DFT results

SbO(AsO4) (No. 19) | r2SCAN | volume of the conventional unit cell: 398.7 Å³ | number of atoms in the cell: 28 | volume per atom: 14.24 Å³
mercury zinc selenide (HgZn3Se4) (No. 121) | r²SCAN+rVV10 | volume of the conventional unit cell: 382.1 Å³ | number of atoms in the cell: 16
intermetallic ScZrGa (No. 129) | SevenNet-l3i5 (machine-learned potential) (remark: doubtful: it relaxed to a cell whose proportions differ from the given one's by over 8%) | volume of the conventional unit cell (6 atoms): 125.0 Å³ | volume per atom: 20.84 Å³
3R graphite (carbon) | rev-vdW-DF2 (remark: doubtful: the pseudopotential, basis or grid may have caused an error) | volume of the conventional unit cell (hexagonal axes): 52.21 Å³ | number of atoms in the cell: 6
Y3Cu3SiGe2 (No. 189) | r2SCAN | volume of the conventional unit cell: 165.3 Å³ | number of formula units Z: 1
CdZnSi2O6 (No. 156) | PBEsol | volume of the conventional unit cell: 102.9 Å³ | number of formula units Z: 1
gallium(III) phosphide | PET-MAD-S 1.6 (machine-learned potential) | volume of the conventional unit cell: 161.7 Å³ | number of formula units Z: 4
Al3Sb2As (No. 63) | PET-MAD-S 1.6 (machine-learned potential) | volume of the conventional unit cell: 520.9 Å³ | number of formula units Z: 4 | volume per atom: 21.71 Å³
intermetallic HfIrPdZn (No. 119) | r2SCAN | volume of the conventional unit cell (Z = 2): 124.8 Å³
intermetallic LuVIn (No. 42) | PBEsol | volume of the conventional unit cell: 247.2 Å³ | number of atoms in the cell: 12
TaGeSi (No. 43) | PET-MAD-S 1.6 (machine-learned potential) | volume of the conventional unit cell: 361.7 Å³ | number of atoms in the cell: 24 | volume per atom: 15.07 Å³
Sm2InTe (Cmcm) | r²SCAN+rVV10 | volume of the conventional unit cell (16 atoms): 476.5 Å³
lead selenide (Pb3Se4) (No. 55) | MACE-MPA-0 (machine-learned potential) (remark: doubtful: it relaxed to a cell whose proportions differ from the given one's by over 8%) | volume of the conventional unit cell (14 atoms): 444.2 Å³
magnesium aluminum vanadium oxide (MgAl8V3O16) (No. 1) | r²SCAN+U | volume of the conventional unit cell (28 atoms): 268.0 Å³
tantalum niobium carbide (TaNb5C3) (No. 146) | r2SCAN | volume of the conventional unit cell (hexagonal axes, Z = 3): 379.8 Å³
Ba2HfZrO6 (Fm-3m) | PBEsol | volume of the conventional unit cell: 579.6 Å³ | number of atoms in the cell: 40
intermetallic Ag3In2Sn (No. 63) | r2SCAN | volume of the conventional unit cell: 526.6 Å³ | number of formula units Z: 4
scandium gallium aluminum oxide (ScGaAl2O6) (No. 164) | r2SCAN | volume of the conventional unit cell (Z = 1): 99.58 Å³ | volume per atom: 9.958 Å³
Ag24CoP24S23 (No. 1) | r2SCAN | volume of the conventional unit cell: 1488 Å³ | number of atoms in the cell: 72
intermetallic HfV2Pd9 (No. 139) | r2SCAN | volume of the conventional unit cell (24 atoms): 361.0 Å³
Sr2GeN2F2 (No. 164) | PET-MAD-S 1.6 (machine-learned potential) | volume of the conventional unit cell: 132.1 Å³ | number of atoms in the cell: 7
Y2CuP (Amm2) | r2SCAN | volume of the conventional unit cell: 167.5 Å³ | number of atoms in the cell: 8
scandium silver selenide (ScAgSe2) (No. 164) | LDA | volume of the conventional unit cell: 80.14 Å³ | number of atoms in the cell: 4
lead palladium oxide (No. 74) | r²SCAN+rVV10 | volume of the conventional unit cell (Z = 4): 239.5 Å³ | volume per atom: 14.97 Å³